formula  symmetry  functional  theoretical direct band gap [eV]
tetragonal NaZn2GaTe4 (sodium zinc gallium telluride)  I-42m  HSE06  1.98